Calculated properties

According to r2SCAN+U, Ba2MgMoO6 in Fm-3m (temperature: 300) has a lattice thermal conductivity along c at 300 K by the Boltzmann equation in r2SCAN+U of 7.02 W/(m K).